{"compound": "nickel(III) hydroxide", "space_group": "R3", "system": "compare: mixture", "method": "PBEsol against the same mixture", "energy in PBEsol above the mixture of its competing phases [meV per atom]": -87}